Simulation summary

Ca₂PbCuF₈ [No. 2]; r2SCAN meta-GGA; effective valence band density of states (300 K) 1e+20 cm^-3; splitting between the top valence band and the next same-spin band 0.31 eV; separation of the valence-band edges of the two spin channels 0.01 eV
CaBi₂GaO₆ [No. 146]; r2SCAN meta-GGA; effective valence band density of states (300 K) 8.8e+20 cm^-3; splitting between the top valence band and the next same-spin band 0.34 eV; separation of the valence-band edges of the two spin channels 0.27 eV
NaCeSeS [No. 160]; r2SCAN+rVV10; effective valence band density of states (300 K) 2.6e+21 cm^-3; splitting between the top valence band and the next same-spin band 1.83 eV; separation of the valence-band edges of the two spin channels 1.79 eV
KBaCrO4 [Pnma]; r2SCAN+U; effective valence band density of states (300 K) 9e+19 cm^-3; splitting between the top valence band and the next same-spin band 0.00 eV; separation of the valence-band edges of the two spin channels 2.52 eV
Tl₃CrSb₂Se₆ [No. 12]; r2SCAN+rVV10; effective valence band density of states (300 K) 4.2e+18 cm^-3; splitting between the top valence band and the next same-spin band 0.21 eV; separation of the valence-band edges of the two spin channels 0.26 eV
MnTi₃Sn₂(PO₄)₆ [No. 146]; r2SCAN+U; effective valence band density of states (300 K) 1.7e+21 cm^-3; splitting between the top valence band and the next same-spin band 0.00 eV; separation of the valence-band edges of the two spin channels 1.13 eV
BaV₆O₁₁ [No. 63]; r2SCAN+U; effective valence band density of states (300 K) 1.5e+20 cm^-3; splitting between the top valence band and the next same-spin band 0.00 eV; separation of the valence-band edges of the two spin channels 2.27 eV
BaCo2F6 [P-31m]; r2SCAN+U; effective valence band density of states (300 K) 1.4e+21 cm^-3; splitting between the top valence band and the next same-spin band 0.00 eV; separation of the valence-band edges of the two spin channels 0.69 eV
Lu₅Tc₂O₁₂ [No. 12]; r2SCAN meta-GGA; effective valence band density of states (300 K) 5.7e+20 cm^-3; splitting between the top valence band and the next same-spin band 0.08 eV; separation of the valence-band edges of the two spin channels 0.07 eV
C2H5CuO4P [P21/c]; r2SCAN+rVV10; effective valence band density of states (300 K) 1.3e+21 cm^-3; splitting between the top valence band and the next same-spin band 0.01 eV
KPb₂NpBr₈ [No. 10]; r2SCAN+rVV10; effective valence band density of states (300 K) 6.7e+20 cm^-3; splitting between the top valence band and the next same-spin band 0.05 eV; separation of the valence-band edges of the two spin channels 1.38 eV
EuBi(PO4)2 [I-4m2]; r2SCAN meta-GGA; effective valence band density of states (300 K) 2.5e+19 cm^-3; splitting between the top valence band and the next same-spin band 0.21 eV; separation of the valence-band edges of the two spin channels 0.16 eV
C₁₅H₁₃MnNO₅ [No. 2]; r2SCAN+rVV10; effective valence band density of states (300 K) 7.1e+20 cm^-3; splitting between the top valence band and the next same-spin band 0.32 eV; separation of the valence-band edges of the two spin channels 0.01 eV
PbNiIO₆ [No. 149]; r2SCAN meta-GGA; effective valence band density of states (300 K) 5.5e+19 cm^-3; splitting between the top valence band and the next same-spin band 0.46 eV; separation of the valence-band edges of the two spin channels 0.48 eV
Eu(OH)₂Cl [No. 11]; r2SCAN meta-GGA; effective valence band density of states (300 K) 1.5e+20 cm^-3; splitting between the top valence band and the next same-spin band 0.08 eV; separation of the valence-band edges of the two spin channels 0.18 eV
KNaUBr₆ [No. 163]; r2SCAN+U; effective valence band density of states (300 K) 1.3e+21 cm^-3; splitting between the top valence band and the next same-spin band 0.00 eV; separation of the valence-band edges of the two spin channels 0.84 eV
Rb2KGdCl6 [Fm-3m]; r2SCAN+rVV10; effective valence band density of states (300 K) 8.4e+20 cm^-3; splitting between the top valence band and the next same-spin band 0.00 eV; separation of the valence-band edges of the two spin channels 0.00 eV
MgCr₂O₆ [No. 38]; r2SCAN+U; effective valence band density of states (300 K) 1e+21 cm^-3; splitting between the top valence band and the next same-spin band 0.02 eV; separation of the valence-band edges of the two spin channels 0.37 eV
NiCr₂GeO₆ [No. 146]; r2SCAN+U; effective valence band density of states (300 K) 1.4e+21 cm^-3; splitting between the top valence band and the next same-spin band 0.01 eV; separation of the valence-band edges of the two spin channels 0.60 eV
Rb₃Na₃CrBr₈ [No. 12]; r2SCAN+U+rVV10; effective valence band density of states (300 K) 2.6e+20 cm^-3; splitting between the top valence band and the next same-spin band 0.93 eV; separation of the valence-band edges of the two spin channels 1.68 eV
Er₂CuB₄O₁₀ [No. 14]; r2SCAN meta-GGA; effective valence band density of states (300 K) 1.2e+21 cm^-3; splitting between the top valence band and the next same-spin band 0.00 eV; separation of the valence-band edges of the two spin channels 0.34 eV
Pb₄GdSb₃O₁₃ [No. 160]; r2SCAN meta-GGA; effective valence band density of states (300 K) 4.1e+20 cm^-3; splitting between the top valence band and the next same-spin band 0.05 eV; separation of the valence-band edges of the two spin channels 0.11 eV
RbCrI₃ [No. 15]; r2SCAN+U+rVV10; effective valence band density of states (300 K) 2.4e+20 cm^-3; splitting between the top valence band and the next same-spin band 0.00 eV; separation of the valence-band edges of the two spin channels 0.06 eV
C₂₂H₄₂N₄NiO₆ [No. 2]; r2SCAN+rVV10; effective valence band density of states (300 K) 5.5e+20 cm^-3; splitting between the top valence band and the next same-spin band 0.89 eV; separation of the valence-band edges of the two spin channels 0.89 eV
MgNi₄CoO₈ [No. 2]; r2SCAN+U; effective valence band density of states (300 K) 4.4e+19 cm^-3; splitting between the top valence band and the next same-spin band 0.17 eV; separation of the valence-band edges of the two spin channels 0.12 eV
KBa2PuO6 [P21/c]; r2SCAN meta-GGA; effective valence band density of states (300 K) 6e+20 cm^-3; splitting between the top valence band and the next same-spin band 0.00 eV; separation of the valence-band edges of the two spin channels 0.10 eV
Bi₂V₃(PO₄)₆ [No. 1]; r2SCAN+U; effective valence band density of states (300 K) 1.2e+21 cm^-3; splitting between the top valence band and the next same-spin band 0.01 eV; separation of the valence-band edges of the two spin channels 1.11 eV
NaNpPo₂ [No. 166]; r2SCAN+rVV10; effective valence band density of states (300 K) 1.1e+19 cm^-3; splitting between the top valence band and the next same-spin band 0.00 eV; separation of the valence-band edges of the two spin channels 1.15 eV
Na₂CdMoF₈ [No. 12]; r2SCAN+U; effective valence band density of states (300 K) 1.2e+21 cm^-3; splitting between the top valence band and the next same-spin band 0.12 eV; separation of the valence-band edges of the two spin channels 1.34 eV
RbKMnF₆ [No. 216]; r2SCAN+U; effective valence band density of states (300 K) 3.2e+21 cm^-3; splitting between the top valence band and the next same-spin band 0.00 eV; separation of the valence-band edges of the two spin channels 0.26 eV
BaLa₅Cr₅TiO₁₈ [No. 143]; r2SCAN+U; effective valence band density of states (300 K) 6.2e+20 cm^-3; splitting between the top valence band and the next same-spin band 0.02 eV; separation of the valence-band edges of the two spin channels 0.01 eV
Li2VF5·H2O [P-1]; r2SCAN+U; effective valence band density of states (300 K) 1.2e+21 cm^-3; splitting between the top valence band and the next same-spin band 0.01 eV